Calculated properties

HSE06 with spin-orbit coupling run on PdS₂Cl₆ in P-1, no. 2 finished: CB-edge spin splitting Δc from HSE06 = 0.000 meV, HSE06+SOC band gap = 2.85 eV, HSE06 spin-splitting energy ΔE at the VBM = 0.000 meV, linear spin-splitting coefficient at the valence band maximum (HSE06) = 0.00 eV Å, CBM k-linear spin-splitting strength (HSE06+SOC) = 0.00 eV Å, offset of the smallest direct gap above the band gap from the HSE06 hybrid functional with spin-orbit interaction = 0.01 eV